First-principles data

Ge$_{3}$Hf$_{3}$N$_{8}$ (space group No. 5) by PET-MAD-S 1.6+D3(BJ) (machine-learned potential) => unit cell volume (28 atoms) 343.6 Å³
SnGe$_{3}$S$_{4}$ (space group No. 65) by GGA-PBEsol => unit cell volume 321.6 Å³, number of formula units Z 2
BiCo$_{4}$In$_{4}$Sb$_{3}$ (space group No. 215) by HSE => unit cell volume (12 atoms) 232.9 Å³
ordered K$_{0.5}$Na$_{0.5}$Sr$_{0.5}$Ca$_{0.5}$I$_{3}$ (space group No. 146) by MACE-MPA-0 (machine-learned potential) => unit cell volume (hexagonal axes, 30 atoms) 1356 Å³
TaAlMg$_{2}$O$_{6}$ (space group No. 146) by HSE => unit cell volume (hexagonal axes, Z = 3) 300.6 Å³
SrBiI (space group P21/m) by r2SCAN+rVV10 => unit cell volume (Z = 2) 212.4 Å³
Ir$_{2}$FeMg (space group No. 225) by GGA-PBEsol => unit cell volume (16 atoms) 219.5 Å³
EuTiO$_{3}$ (europium titanium oxide) (space group No. 221) by r²SCAN => unit cell volume (5 atoms) 59.65 Å³
Cu$_{5}$Te$_{4}$ (space group No. 166) by r2SCAN+rVV10 => unit cell volume (hexagonal axes) 1155 Å³, number of formula units Z 6
LiMnO$_{5}$S (space group No. 2) by r2SCAN+U => unit cell volume (16 atoms) 172.5 Å³, volume per atom 10.78 Å³
AgK$_{3}$Br$_{2}$ (space group No. 139) by MS0 => unit cell volume (Z = 2) 462.6 Å³
Ti$_{4}$Sm$_{2}$BaO$_{12}$ (space group No. 6) by PBE0 => unit cell volume (171 atoms) 2074 Å³